Calculated properties

## LaHBrI (space group P63mc)
PET-MAD-S 1.6+D3(BJ) (machine-learned potential) results
conventional cell volume (8 atoms): 220.9 Å³
volume per atom: 27.61 Å³

## Hf2Co2Ag (space group P4/mbm)
hybrid DFT (HSE06) results
volume of the conventional unit cell (Z = 2): 159.0 Å³

## BaGa2B2S7 (space group R32)
DFT (r2SCAN) results
cell volume (hexagonal axes, Z = 3): 1016 Å³

## In3Al2P2Sb3 (space group R3m)
DFT (r2SCAN) results
unit-cell volume (hexagonal axes, 30 atoms): 868.7 Å³
volume per atom: 28.96 Å³

## BaAlO(BO3) (space group Cccm)
DFT (r2SCAN) results
cell volume: 883.1 Å³
number of atoms in the cell: 56
volume per atom: 15.77 Å³

## pyrite-type PtSb2 (space group Pa-3)
DFT (r2SCAN) results
unit cell volume (12 atoms): 275.2 Å³
volume per atom: 22.93 Å³

## ordered Hf0.5Zr0.5O2 (space group I41/a)
DFT-PBE results
volume of the conventional unit cell: 274.5 Å³
number of atoms in the cell: 24

## Pd2AsTe (space group P-6m2)
DFT-PBEsol results
unit cell volume: 76.46 Å³
number of atoms in the cell: 4

## Fr2YbAgCl6 (space group Fm-3m)
r²SCAN+rVV10 results
unit-cell volume: 1186 Å³
number of formula units Z: 4
volume per atom: 29.64 Å³

## ZrNbInC (space group P-6m2)
DFT (r2SCAN) results
unit cell volume: 135.4 Å³
number of atoms in the cell: 8

## Rb5Nb4VO15 (space group P1)
DFT (r2SCAN) results
volume of the conventional unit cell: 399.0 Å³
number of atoms in the cell: 25

## CaAl2S4 (space group I422)
PET-OMAD-S (machine-learned potential) results
cell volume V: 296.2 Å³
number of formula units Z: 2

## Tl2ZnSnSe4 (space group I-42m)
hybrid DFT (HSE06) results
conventional cell volume (Z = 2): 447.9 Å³

## GeC5 (space group P3m1)
DFT (r2SCAN) results
volume of the conventional unit cell (Z = 1): 46.13 Å³
volume per atom: 7.689 Å³

## CoNiSi (space group Pnma)
MACE-MPA-0 (machine-learned potential) results
volume of the unit cell (12 atoms): 128.2 Å³

## CdSiF6 (space group R-3)
hybrid DFT (HSE06) results
volume of the conventional unit cell (hexagonal axes, 24 atoms): 321.7 Å³

## GaAlB2N4 (space group P3m1)
MACE-MPA-0 (machine-learned potential) results
conventional cell volume: 67.88 Å³
number of atoms in the cell: 8

## BaAl2TiO6 (space group R32)
SevenNet-l3i5 (machine-learned potential) results
conventional cell volume (hexagonal axes, 30 atoms): 331.7 Å³

## Pb3Si3C4Ge2 (space group P3m1)
rev-vdW-DF2 results
unit cell volume: 213.5 Å³
number of formula units Z: 1
volume per atom: 17.79 Å³

## α-BiB3O6
r²SCANh results
unit cell volume: 226.2 Å³
number of formula units Z: 2

## Hg3Se2Te (space group P3m1)
DFT (r2SCAN) results
cell volume V (Z = 1): 189.0 Å³

## K3TlAt4 (space group P63/mmc)
r²SCAN+rVV10 results
conventional cell volume (16 atoms): 915.8 Å³

## SrAuGa2Sn (space group Imm2)
SevenNet-l3i5 (machine-learned potential) results
conventional cell volume (Z = 2): 238.8 Å³

## Fe2VSn (space group Fm-3m)
vdW-DF2 results
volume of the unit cell (Z = 4): 233.4 Å³

## Ge3C (space group P63mc)
PET-OMat-S (machine-learned potential) results
cell volume: 140.9 Å³
number of atoms in the cell: 8

## TiNiAg (space group I4mm)
HSE12s results
unit cell volume: 86.71 Å³
number of formula units Z: 2

## NiIn2O5 (space group P21/c)
r²SCAN+U results
unit-cell volume: 369.6 Å³
number of atoms in the cell: 32

## CSi9 (space group I-4)
GFN1-xTB (tight binding) results
cell volume V: 385.5 Å³
number of atoms in the cell: 20
volume per atom: 19.27 Å³

## Cs2PdF6 (space group Fm-3m)
DFT (r2SCAN) results
unit cell volume: 731.9 Å³
number of atoms in the cell: 36

## C14 TiFe2
DFT (LDA) results
unit-cell volume: 137.6 Å³
number of formula units Z: 4

## Ca2ScO3 (space group Immm)
r²SCAN+rVV10 results
unit cell volume: 150.1 Å³
number of formula units Z: 2
volume per atom: 12.51 Å³

## SrMg2Zn2 (space group I4/mmm)
PET-MAD-S 1.6 (machine-learned potential) results
unit cell volume (Z = 2): 238.8 Å³